Calculated properties

- Co2Ag2Cu (space group R3m): vdW-DF2 (remark: another spin order may be lower) magnetic moment 3.00 μB per formula unit
- NbTaCo3Ir (space group R3m, no. 160): BEEF-vdW (remark: another spin order may be lower) magnetic moment 2.89 μB per formula unit